Ta4CoZn (space group P4/mcc) was studied in DFT (r2SCAN), where its E_above_hull equals 37 meV per atom, its cohesive energy equals 6.44 eV atom⁻¹, its density of states at the Fermi level equals 0.81 per eV per atom, its bare linear specific-heat coefficient γb equals 11.46 mJ/(mol K²), its density ρ equals 14.67 g/cc and its formation energy E_f calculated with spin–orbit coupling (SOC) equals -0.113 eV atom⁻¹.